AgBi (Cmcm), on the lattice of AgSn
functional: LDA
DOS within ~0.2 eV of E$_{F}$: 0.358 states/eV per atom
average electron speed at the Fermi level: 10.95 10⁵ m/s

As2 Bi3 Ga3 In2 (Imm2, no. 44), +0.75% (001) biaxial strain
functional: LDA
DOS within ~0.2 eV of E$_{F}$: 0.105 states/eV per atom

Al3 In2 Pd1 Y3 (P$\bar{6}$2m, no. 189)
functional: LDA
DOS within ~0.2 eV of E$_{F}$: 0.301 states/eV per atom

Bi1 Pd5 Se2 (I4/mmm, no. 139), sheet, thickness 1 layer
functional: LDA
DOS within ~0.2 eV of E$_{F}$: 0.599 states/eV per atom

Al1 Ba2 Ca1 (P4mm, no. 99)
functional: vdW-DF-C09
DOS within ~0.2 eV of E$_{F}$: 1.125 states/eV per atom
average electron speed at the Fermi level: 2.960 10⁵ m/s

Hf2 S4 Se1 Sn1 Te1 (Cm, no. 8), shear strain of +2.25% between the [100] and [010] directions
functional: BEEF-vdW
DOS within ~0.2 eV of E$_{F}$: 0.225 states/eV per atom
shear component of the stress tensor: 0.173 GPa

O1 Ti1 Y3 (Pm$\bar{3}$m, no. 221), same cell size and shape as Y$_{3}$ZrO
functional: HSE06
DOS within ~0.2 eV of E$_{F}$: 1.281 states/eV per atom

Ru3 Si2 Y1 (P6/mmm, no. 191), -2% (10$\bar{1}$0) biaxial strain
functional: PBEsol
remark: doubtful
DOS within ~0.2 eV of E$_{F}$: 0.854 states/eV per atom

C1 Ga2 Ti6 (P$\bar{6}$2m, no. 189)
functional: HSE06
DOS within ~0.2 eV of E$_{F}$: 0.407 states/eV per atom

V4LiCuC2 (P-6m2), on the lattice of V4AuCuC2
functional: HISS
DOS within ~0.2 eV of E$_{F}$: 0.518 states/eV per atom

Ba2 Pd1 Sr2 (P4/mmm, no. 123)
functional: rMS-RPBEl
DOS within ~0.2 eV of E$_{F}$: 0.807 states/eV per atom

As2 B1 Sc4 (I4/mmm, no. 139)
functional: PBEsol
DOS within ~0.2 eV of E$_{F}$: 0.625 states/eV per atom

Co3 V1 Zn2 (P4/mmm, no. 123)
functional: PBEsol+SOC
DOS within ~0.2 eV of E$_{F}$: 0.653 states/eV per atom

C1 Hf3 N3 Ti1 (Pmm2, no. 25), same cell size and shape as Hf$_{3}$ZrCN$_{3}$
functional: HISS
remark: doubtful: the k-mesh, or the interpolation on it, may be too coarse
DOS within ~0.2 eV of E$_{F}$: 0.267 states/eV per atom

Cu3 Mo2 (P4/nmm, no. 129)
functional: PBEsol
DOS within ~0.2 eV of E$_{F}$: 0.631 states/eV per atom

CaMgPt2Al (I-4m2)
functional: WC
DOS within ~0.2 eV of E$_{F}$: 0.398 states/eV per atom

Pt2NiSn (P4/mmm)
functional: LDA
DOS within ~0.2 eV of E$_{F}$: 0.386 states/eV per atom
average electron speed at the Fermi level: 2.404 10⁵ m/s

W6GeSi2 (P-62m), on the lattice of Ti6GeSi2
functional: HSEsol
DOS within ~0.2 eV of E$_{F}$: 0.409 states/eV per atom

Ag2 Be1 Sn1 Te4 (I$\bar{4}$2m, no. 121), shear strain of +0.75% between the [100] and [001] directions
functional: LDA
DOS within ~0.2 eV of E$_{F}$: 0.203 states/eV per atom

Co4 Cr1 Ga3 (P4/mmm, no. 123)
functional: PBEsol
DOS within ~0.2 eV of E$_{F}$: 0.660 states/eV per atom
spin polarisation in the vicinity of the Fermi level: 62.04 %
arithmetic mean of the Voigt and Reuss shear moduli: 75.70 GPa
Young's modulus E in the Hill approximation: 202.6 GPa
C11: 269.2 GPa
C12: 164.9 GPa

MoAlB4 (P6/mmm), -2.4% uniaxial strain along [1-100], other dimensions held
functional: r²SCAN
DOS within ~0.2 eV of E$_{F}$: 0.351 states/eV per atom
E$_{strained}$ − E$_{unstrained}$: 9.571 meV/atom
uniaxial normal stress (compression negative): -15.17 GPa

ZnGaSnSb3 (Imm2)
functional: PBEsol
DOS within ~0.2 eV of E$_{F}$: 0.052 states/eV per atom
arithmetic mean of the Voigt and Reuss shear moduli: 24.27 GPa
Young's modulus E in the Hill approximation: 62.34 GPa
ν$_{H}$: 0.284
longitudinal wave speed c$_{L}$ in a polycrystal: 3.774 km/s
transverse sound velocity v$_{t}$ of the polycrystalline aggregate: 2.071 km/s

Ca2 Co1 Zn2 (Immm, no. 71)
functional: PBEsol
remark: doubtful: the average over energy may be far from the value at the Fermi level itself, and can even change the other way
DOS within ~0.2 eV of E$_{F}$: 0.683 states/eV per atom

ZrIrPdAl (F-43m), (110) surface, 4.5 Å film
functional: HLE17
DOS within ~0.2 eV of E$_{F}$: 0.582 states/eV per atom

Hg2 Te3 Zn1 (Immm, no. 71)
functional: LDA
DOS within ~0.2 eV of E$_{F}$: 0.543 states/eV per atom

CaNiN (P4/mmm), -1.6% uniaxial strain along [001]
functional: mTASK
DOS within ~0.2 eV of E$_{F}$: 0.403 states/eV per atom
average electron speed at the Fermi level: 5.639 10⁵ m/s

Co3 Ni1 Rh2 (C2/m, no. 12), ε_[001] = +2%, uniaxial
functional: TM
DOS within ~0.2 eV of E$_{F}$: 1.127 states/eV per atom
spin polarisation in the vicinity of the Fermi level: -40.54 %
largest on-site spin moment: 1.929 μB

Mo1 Pb1 Se3 Te1 (Pm, no. 6)
functional: r2SCAN+rVV10
DOS within ~0.2 eV of E$_{F}$: 0.593 states/eV per atom

Ag1 Pt2 Te3 (P$\bar{3}$m1, no. 164), (0001) surface, t$_{film}$ = 15.5 Å
functional: r2SCAN+SOC
DOS within ~0.2 eV of E$_{F}$: 0.205 states/eV per atom

Hg1 Se1 Sn4 Te4 (I4mm, no. 107), same cell size and shape as PbSn$_{4}$SeTe$_{4}$
functional: HSE06
remark: doubtful
DOS within ~0.2 eV of E$_{F}$: 0.223 states/eV per atom

MnFe (P-3m1)
functional: LDA
DOS within ~0.2 eV of E$_{F}$: 1.107 states/eV per atom

Au1 Zn1 Zr2 (P4mm, no. 99)
functional: r²SCAN
DOS within ~0.2 eV of E$_{F}$: 0.349 states/eV per atom
average electron speed at the Fermi level: 5.183 10⁵ m/s
direction-averaged Drude plasma frequency: 3.759 eV
intraband plasma energy for polarisation parallel to the basal plane: 4.327 eV
c-axis Drude plasma frequency: 2.223 eV
orientationally averaged ρλ figure of merit: 19.94 10⁻¹⁶ Ω m²